- C8H7BrN2 (space group P2_1/c, No. 14): r2SCAN+rVV10 number of electrons in occupied 2p states per C atom 2.7, centre of gravity of the occupied C 2p states with respect to the top of the valence band -5.22 eV, number of electrons in occupied 1s states per H atom 0.7, centre of gravity of the occupied H 1s states with respect to the top of the valence band -5.92 eV, number of electrons in occupied 2p states per N atom 3.4, centre of gravity of the occupied N 2p states with respect to the top of the valence band -4.84 eV
- CuScSnS4 (space group Imma, No. 74): r2SCAN number of electrons in occupied 3p states per S atom 4.8, centre of gravity of the occupied S 3p states with respect to the top of the valence band -3.12 eV
- Ag2Au8Al (space group C2/m): r2SCAN number of electrons in occupied 4d states per Ag atom 9.9, occupied Ag 4d band center relative to the Fermi level -4.58 eV, number of electrons in occupied 5d states per Au atom 9.7, occupied Au 5d band center relative to the Fermi level -4.58 eV, number of electrons in occupied 3p states per Al atom 2.4, occupied Al 3p band center relative to the Fermi level -4.70 eV
- KBeCrTe3 (space group Cmcm, No. 63): r2SCAN+rVV10 number of electrons in occupied 3p states per K atom 6.0, occupied K 3p band center relative to the Fermi level -14.48 eV, number of electrons in occupied 3d states per Cr atom 4.8, occupied Cr 3d band center relative to the Fermi level -2.15 eV, number of electrons in occupied 5s states per Te atom 1.7, occupied Te 5s band center relative to the Fermi level -11.04 eV
- BaRh6As4 (space group P-6m2): r2SCAN number of electrons in occupied 5p states per Ba atom 5.9, occupied Ba 5p band center relative to the Fermi level -13.02 eV, number of electrons in occupied 4d states per Rh atom 8.3, occupied Rh 4d band center relative to the Fermi level -2.83 eV, number of electrons in occupied 4s states per As atom 1.6, occupied As 4s band center relative to the Fermi level -12.26 eV
- Sc4MgRh5 (space group P4/mmm, No. 123): r2SCAN number of electrons in occupied 3d states per Sc atom 1.8, occupied Sc 3d band center relative to the Fermi level -2.52 eV, number of electrons in occupied 4d states per Rh atom 8.5, occupied Rh 4d band center relative to the Fermi level -2.60 eV
- C9H3BCl4F2N2 (space group P-1, No. 2): r2SCAN+rVV10 number of electrons in occupied 2p states per N atom 3.5, centre of gravity of the occupied N 2p states with respect to the top of the valence band -6.06 eV, number of electrons in occupied 3p states per Cl atom 5.0, centre of gravity of the occupied Cl 3p states with respect to the top of the valence band -3.85 eV, number of electrons in occupied 2p states per F atom 5.5, centre of gravity of the occupied F 2p states with respect to the top of the valence band -4.89 eV
- TaPdP2 (space group Pnma, No. 62): r2SCAN number of electrons in occupied 5d states per Ta atom 4.2, occupied Ta 5d band center relative to the Fermi level -3.84 eV, number of electrons in occupied 4d states per Pd atom 9.1, occupied Pd 4d band center relative to the Fermi level -4.21 eV, number of electrons in occupied 3p states per P atom 3.6, occupied P 3p band center relative to the Fermi level -4.79 eV
- Zr11Ir4Zn9 (space group Cmmm, No. 65): r2SCAN number of electrons in occupied 4d states per Zr atom 3.3, occupied Zr 4d band center relative to the Fermi level -2.15 eV, number of electrons in occupied 5d states per Ir atom 8.0, occupied Ir 5d band center relative to the Fermi level -3.40 eV, number of electrons in occupied 3d states per Zn atom 9.9, occupied Zn 3d band center relative to the Fermi level -7.19 eV
- TiVCAs (space group P63mc): r2SCAN number of electrons in occupied 4s states per As atom 1.6, occupied As 4s band center relative to the Fermi level -11.58 eV, number of electrons in occupied 4p states per As atom 3.7, occupied As 4p band center relative to the Fermi level -3.78 eV
- GaSiSe3 (space group C2/m, No. 12): r2SCAN+rVV10 number of electrons in occupied 4s states per Ga atom 1.1, centre of gravity of the occupied Ga 4s states with respect to the top of the valence band -6.04 eV, number of electrons in occupied 4p states per Ga atom 1.8, number of electrons in occupied 3p states per Si atom 2.3, number of electrons in occupied 4p states per Se atom 4.4, centre of gravity of the occupied Se 4p states with respect to the top of the valence band -2.72 eV
- Pb2NpS4 (space group Pbam, No. 55): r2SCAN+rVV10 number of electrons in occupied 3p states per S atom 4.6, centre of gravity of the occupied S 3p states with respect to the top of the valence band -2.52 eV